Crystal	Symmetry	Functional	Volume of the conventional unit cell (28 atoms) [Å³]	Volume per atom [Å³]
Ca₃Mg₁₁	No. 71	r²SCAN	764.7	27.31